[r²SCAN+rVV10 and r²SCAN] Ba₂SiSe₅ (Cm, monoclinic): maximum thin-film energy harvesting figure of merit = 4.7 GPa